Calculated properties

compound & space group & method & lowest optical vibration at Γ [cm⁻¹] \\
\hline
Na$_{6}$Cu$_{3}$Ti$_{2}$GeO$_{12}$ & P$\bar{1}$ & r²SCAN+U & 76 \\